Calculated properties

wurtz-stannite MgCu2SiSe4 | DFT (r2SCAN) | electron-phonon coupling λ with 0.1 holes per atom in r2SCAN 0.35 | logarithmic mean energy of the phonons that couple with 0.1 holes per atom in r2SCAN 9.7 meV | superconducting temperature by anisotropic theory with 0.1 holes per atom in r2SCAN 0.2 K | superconducting temperature with 0.1 holes per atom in r2SCAN 0.2 K